Computed values

1. HfTi7V16O56 (R-3): r2SCAN shear elastic modulus 38 GPa, elastic modulus 71 GPa
2. Ge2VF8 (P-1): r2SCAN+U+rVV10 shear elastic modulus 8.8 GPa, elastic modulus 22.4 GPa, lateral contraction ratio ν 0.27, crystallographic density D_x 3.56 g/cc, incompressibility K 12.4 GPa, universal elastic anisotropy index 6.1
3. Ca2Al2Sn2O9 (Pbcn): r2SCAN shear elastic modulus 67.4 GPa, elastic modulus 173 GPa, lateral contraction ratio ν 0.28, crystallographic density D_x 4.64 g/cc, incompressibility K 131 GPa, universal elastic anisotropy index 0.51
4. LaY2In2 (P4/mbm): r2SCAN shear elastic modulus 28.4 GPa, elastic modulus 72.0 GPa, lateral contraction ratio ν 0.27, crystallographic density D_x 6.07 g/cc, incompressibility K 52.0 GPa, universal elastic anisotropy index 0.14
5. YNiGa6 (P4/mmm): r2SCAN shear elastic modulus 36.5 GPa, elastic modulus 96.9 GPa, lateral contraction ratio ν 0.33, crystallographic density D_x 6.82 g/cc, incompressibility K 92.8 GPa, universal elastic anisotropy index 0.32
6. SrRh5As2 (Immm): r2SCAN shear elastic modulus 64.5 GPa, elastic modulus 170 GPa, lateral contraction ratio ν 0.32, crystallographic density D_x 9.27 g/cc, incompressibility K 152 GPa, universal elastic anisotropy index 0.74
7. BeZr6I12 (R-3): r2SCAN shear elastic modulus 13 GPa, elastic modulus 31 GPa
8. Eu5Si3 (I4/mcm): r2SCAN shear elastic modulus 26.7 GPa, elastic modulus 65.4 GPa, lateral contraction ratio ν 0.22, crystallographic density D_x 6.21 g/cc, incompressibility K 38.5 GPa, universal elastic anisotropy index 0.44
9. Rb2KMg3H9 (P63/mmc): r2SCAN shear elastic modulus 28 GPa, elastic modulus 65 GPa
10. lutetium orthoborate (P63/m): r2SCAN shear elastic modulus 77 GPa, elastic modulus 201 GPa
11. CaMgPt2Ge2 (P-3m1): r2SCAN shear elastic modulus 38.3 GPa, elastic modulus 101 GPa, lateral contraction ratio ν 0.32, crystallographic density D_x 8.82 g/cc, incompressibility K 85.0 GPa, universal elastic anisotropy index 1.0
12. Ti3Al4C6 (R-3m): r2SCAN shear elastic modulus 138 GPa, elastic modulus 338 GPa, lateral contraction ratio ν 0.23, crystallographic density D_x 3.83 g/cc, incompressibility K 207 GPa, universal elastic anisotropy index 0.12
13. SrRuIn4 (Pmma): r2SCAN shear elastic modulus 28.6 GPa, elastic modulus 74.1 GPa, lateral contraction ratio ν 0.30, crystallographic density D_x 7.36 g/cc, incompressibility K 60.4 GPa, universal elastic anisotropy index 0.82
14. Cr3Pt (Pm-3n): r2SCAN shear elastic modulus 93.8 GPa, elastic modulus 224 GPa, lateral contraction ratio ν 0.20, crystallographic density D_x 10.4 g/cc, incompressibility K 123 GPa, universal elastic anisotropy index 0.21
15. Janus SnSeS (P3m1): r2SCAN+rVV10 shear elastic modulus 21.1 GPa, elastic modulus 52.5 GPa, lateral contraction ratio ν 0.24, crystallographic density D_x 5.15 g/cc, incompressibility K 25.1 GPa, universal elastic anisotropy index 4.5
16. NbIr3Al2 (P4/mmm): r2SCAN shear elastic modulus 146 GPa, elastic modulus 369 GPa, lateral contraction ratio ν 0.27, crystallographic density D_x 14.1 g/cc, incompressibility K 263 GPa, universal elastic anisotropy index 0.09
17. protactinium(IV) bromide (I41/amd): r2SCAN+rVV10 shear elastic modulus 19.3 GPa, elastic modulus 49.1 GPa, lateral contraction ratio ν 0.27, crystallographic density D_x 5.86 g/cc, incompressibility K 32.9 GPa, universal elastic anisotropy index 1.4 [measured: density = 5.9 g/cm³ (298 K)]
18. Fe2AlSi (Pm-3m): r2SCAN shear elastic modulus 140 GPa, elastic modulus 351 GPa, lateral contraction ratio ν 0.25, crystallographic density D_x 6.44 g/cc, incompressibility K 235 GPa, universal elastic anisotropy index 0.14
19. WC-type tantalum monoarsenide: r2SCAN shear elastic modulus 114 GPa, elastic modulus 283 GPa, lateral contraction ratio ν 0.24, crystallographic density D_x 12.2 g/cc, incompressibility K 180 GPa, universal elastic anisotropy index 1.0
20. MgHf5N6 (C2/m): r2SCAN shear elastic modulus 180 GPa, elastic modulus 439 GPa, lateral contraction ratio ν 0.22, crystallographic density D_x 12.2 g/cc, incompressibility K 261 GPa, universal elastic anisotropy index 0.12
21. Cu2MnHfS4 (I-42m): r2SCAN shear elastic modulus 19.0 GPa, elastic modulus 52.6 GPa, lateral contraction ratio ν 0.38, crystallographic density D_x 5.03 g/cc, incompressibility K 74.6 GPa, universal elastic anisotropy index 0.58
22. K4Ag18Te11 (Fm-3m): r2SCAN+rVV10 shear elastic modulus 17 GPa, elastic modulus 44 GPa
23. CdGa6GeAs8 (F-43m): r2SCAN shear elastic modulus 38 GPa, elastic modulus 96 GPa
24. Zr6Pt7Al16 (Fm-3m): r2SCAN shear elastic modulus 93.1 GPa, elastic modulus 234 GPa, lateral contraction ratio ν 0.25, crystallographic density D_x 8.26 g/cc, incompressibility K 159 GPa, universal elastic anisotropy index 0.12
25. Ce2H2BrCl3 (P3m1): r2SCAN+rVV10 shear elastic modulus 17.5 GPa, elastic modulus 43.2 GPa, lateral contraction ratio ν 0.24, crystallographic density D_x 4.31 g/cc, incompressibility K 21.4 GPa, universal elastic anisotropy index 4.2
26. larnite (calcium orthosilicate): r2SCAN shear elastic modulus 57 GPa, elastic modulus 145 GPa [measured: Ca2SiO4 (phase not stated): Young's modulus = 140 GPa]
27. AgBS2 (C2/c): r2SCAN+rVV10 shear elastic modulus 18.9 GPa, elastic modulus 48.4 GPa, lateral contraction ratio ν 0.28, crystallographic density D_x 4.12 g/cc, incompressibility K 18.1 GPa, universal elastic anisotropy index 6.8
28. ZrTa3C4 (I4/mmm): r2SCAN shear elastic modulus 220 GPa, elastic modulus 535 GPa, lateral contraction ratio ν 0.21, crystallographic density D_x 12.3 g/cc, incompressibility K 312 GPa, universal elastic anisotropy index 0.18
29. NdFeGe2O7 (P21/c): r2SCAN+U shear elastic modulus 58 GPa, elastic modulus 153 GPa
30. La3AlO6 (Cmc21): r2SCAN shear elastic modulus 49 GPa, elastic modulus 130 GPa
31. Ag2MgTeS4 (Imma): r2SCAN shear elastic modulus 25.6 GPa, elastic modulus 69.0 GPa, lateral contraction ratio ν 0.34, crystallographic density D_x 5.21 g/cc, incompressibility K 73.9 GPa, universal elastic anisotropy index 0.06
32. AgBSe2 (Cc): r2SCAN shear elastic modulus 11.4 GPa, elastic modulus 29.8 GPa, lateral contraction ratio ν 0.31, crystallographic density D_x 4.93 g/cc, incompressibility K 14.1 GPa, universal elastic anisotropy index 12